First-principles data

BaSe3 (Cmcm, No. 63) | r²SCAN+rVV10 shifted to the HSE06 gap | refractive index at 589 nm (along a) 2.79 | refractive index at 589 nm (along b) 2.42 | refractive index at 589 nm (along c) 2.21
Ba2CdS3 (Pnma, No. 62) | r²SCAN+rVV10 shifted to the HSE06 gap | refractive index at 589 nm (along a) 2.35 | refractive index at 589 nm (along b) 2.37 | refractive index at 589 nm (along c) 2.33
C8H6BrN3O2 (P-1, No. 2) | r²SCAN+rVV10 shifted to the HSE06 gap | refractive index at 589 nm (at 46° from b) 1.52 | refractive index at 589 nm (at 44° from b) 1.91 | refractive index at 589 nm (at 25° from c) 2.15
K2As (R-3m, No. 166) | r²SCAN+rVV10 shifted to the HSE06 gap | refractive index at 589 nm (across c) 2.22 | refractive index at 589 nm (along c) 3.36
SrCmVO4 (Aem2, No. 39) | r²SCAN+U shifted to the HSE06 gap | refractive index at 589 nm (along a) 2.49 | refractive index at 589 nm (along b) 2.41 | refractive index at 589 nm (along c) 2.15
BiAlIrO6 (P-31c, No. 163) | r²SCAN shifted to the HSE06 gap | refractive index at 589 nm (across c) 2.12 | refractive index at 589 nm (along c) 1.98
LiBaBiSe3 (P2_1/m, No. 11) | r²SCAN+rVV10 shifted to the HSE06 gap | refractive index at 589 nm (at 26° from c) 3.20 | refractive index at 589 nm (at 41° from a) 3.26 | refractive index at 589 nm (along b) 3.39
Ba4CaTi5O15 (P4/mmm) | r²SCAN shifted to the HSE06 gap | refractive index at 589 nm (across c) 2.39 | refractive index at 589 nm (along c) 2.40
Rb2Li2CaBr6 (C2/m, No. 12) | r²SCAN+rVV10 shifted to the HSE06 gap | refractive index at 589 nm (at 13° from c) 1.68 | refractive index at 589 nm (along b) 1.68 | refractive index at 589 nm (at 41° from a) 1.69
PbCoPuO6 (P-31c) | r²SCAN+U shifted to the HSE06 gap | refractive index at 589 nm (across c) 2.90 | refractive index at 589 nm (along c) 2.80
Fe3B7O14 (Cc, No. 9) | r²SCAN+U shifted to the HSE06 gap | refractive index at 589 nm (perpendicular to the ab plane) 1.74 | refractive index at 589 nm (along a) 1.83 | refractive index at 589 nm (along b) 1.88
L12 TiPt3 (Pm-3m, No. 221), uniaxial [110] strain of -3% | DFT (PBEsol) (remark: doubtful: two programs disagree under PBEsol) | refractive index at 589 nm 5.005
SrCrReO6 (P312, No. 149) | r²SCAN+U shifted to the HSE06 gap | refractive index at 589 nm (across c) 2.49 | refractive index at 589 nm (along c) 2.20
Rb3NpO4(OH)2·3H2O (C2/c, No. 15) | r²SCAN shifted to the HSE06 gap + spin-orbit coupling | refractive index at 589 nm (at 7° from a) 1.59 | refractive index at 589 nm (along b) 1.69 | refractive index at 589 nm (nearly perpendicular to the ab plane) 1.74
CaMn2(PO4)2 (C2/c, No. 15) | r²SCAN+U shifted to the HSE06 gap | refractive index at 589 nm (at 20° from c) 1.67 | refractive index at 589 nm (along b) 1.68 | refractive index at 589 nm (at 46° from a) 1.68
Tl3At2Br (Immm, No. 71) | r²SCAN+rVV10 shifted to the HSE06 gap | refractive index at 589 nm (along a) 2.77 | refractive index at 589 nm (along b) 2.81 | refractive index at 589 nm (along c) 2.77